Simulation summary

When bcc Fe (Im-3m) is calculated with PBE, the conventional cell volume is 22.72 Å³, the number of atoms in the cell is 2 and the volume per atom is 11.36 Å³.
When IrVO4 (P-421m) is calculated with PBE, the unit cell volume (Z = 2) is 124.9 Å³ and the volume per atom is 10.41 Å³.
We ran r2SCAN on CuHg2AlSe4 (I-4) and found that its cell volume V is 402.7 Å³, its number of atoms in the cell is 16 and its volume per atom is 25.17 Å³.
We ran LDA on ScGa3O6 (Cm) and found that its cell volume V (Z = 2) is 218.4 Å³ and its volume per atom is 10.92 Å³.
When SrPt2As2 (I4/mmm) is calculated with r2SCAN+rVV10, the unit cell volume (10 atoms) is 202.5 Å³.
When CaAu (Cmcm) is calculated with LDA, the unit cell volume is 189.0 Å³, the number of atoms in the cell is 8 and the volume per atom is 23.62 Å³.
When Ga2PAs (P-4m2) is calculated with r2SCAN, the unit cell volume (8 atoms) is 171.6 Å³.
When Pb3S2Te (P-3m1) is calculated with PET-MAD-S 1.6 (machine-learned potential), the unit cell volume (6 atoms) is 176.3 Å³.
We ran r2SCAN+D3(BJ) on BiSbS2I2 (Pmn21) and found that its unit cell volume is 367.7 Å³, its number of atoms in the cell is 12 and its volume per atom is 30.64 Å³.
We ran r2SCAN+rVV10 on Cu2InAlSe3S (P1) and found that its cell volume is 175.1 Å³ and its number of formula units Z is 1.
We ran r2SCAN+rVV10 on Ca16Si3Sb2Te7 (P1) and found that its conventional cell volume is 815.4 Å³ and its number of atoms in the cell is 28.
We ran r2SCAN on FeNbTe (F-43m) and found that its conventional cell volume (Z = 4) is 211.2 Å³.
When Sb (Fm-3m) is calculated with PBE, the volume of the conventional unit cell is 109.7 Å³ and the number of atoms in the cell is 4.
We ran PET-OMat-S (machine-learned potential) on KLiBr3 (R-3c) and found that its unit cell volume (hexagonal axes, 30 atoms) is 876.0 Å³.
We ran HSE06+D3 on TlGaSSe (P63mc) and found that its unit cell volume (Z = 2) is 209.2 Å³.
When HfSnSe2Te2 (Cm) is calculated with rVV10, the unit-cell volume (Z = 2) is 359.4 Å³ and the volume per atom is 29.95 Å³.
We ran r2SCAN on Y4Co19Ir (Cmmm) and found that its volume of the conventional unit cell (Z = 2) is 673.0 Å³.
When LaAlO3 (I4/mcm) is calculated with r2SCAN, the unit cell volume is 217.5 Å³ and the number of formula units Z is 4.
When CaMoO4 (Cmcm) is calculated with LDA, the unit cell volume is 326.4 Å³ and the number of formula units Z is 4.
We ran r2SCAN on In3AlAs2Sb2 (P3m1) and found that its cell volume is 242.1 Å³, its number of formula units Z is 1 and its volume per atom is 30.26 Å³.
We ran LDA on Ca2WSeO8 (I-4) and found that its unit cell volume is 286.3 Å³ and its number of formula units Z is 2.
We ran r2SCAN on Al8C3N4 (R-3m) and found that its unit cell volume (hexagonal axes, 45 atoms) is 495.0 Å³ and its volume per atom is 11.00 Å³.
We ran r2SCAN+rVV10 on Cs4Rb2Br3Cl3 (I4/mmm) and found that its conventional cell volume (24 atoms) is 837.6 Å³.
We ran r2SCAN on LaYTaNbO8 (C2) and found that its volume of the conventional unit cell is 313.7 Å³, its number of formula units Z is 2 and its volume per atom is 13.07 Å³.
When Cs4AcO4 (C2/m) is calculated with r2SCAN+rVV10, the unit cell volume (18 atoms) is 463.3 Å³ and the volume per atom is 25.74 Å³.
When Mn4RhPt (F-43m) is calculated with TM (remark: not the ground state), the conventional cell volume is 291.2 Å³ and the number of formula units Z is 4.
We ran r2SCAN on Y4CuAl (C2/c) and found that its unit cell volume is 654.2 Å³ and its number of formula units Z is 4.
We ran r2SCAN on Sr3BiO5 (P21/c) and found that its unit cell volume is 1241 Å³, its number of formula units Z is 8 and its volume per atom is 17.23 Å³.
When Sc2V3F15 (P2/m) is calculated with r2SCAN+U, the cell volume is 315.2 Å³ and the number of atoms in the cell is 20.
When Cu2SiO4 (I-42d) is calculated with PET-OMat-S (machine-learned potential), the unit cell volume is 321.6 Å³ and the number of atoms in the cell is 28.
We ran r2SCAN on Mn3Co8Si5 (Pm-3m) and found that its unit cell volume is 172.6 Å³, its number of formula units Z is 1 and its volume per atom is 10.79 Å³.
We ran r2SCAN on MgLa6Zn (P4/mmm) and found that its cell volume V (8 atoms) is 256.8 Å³ and its volume per atom is 32.10 Å³.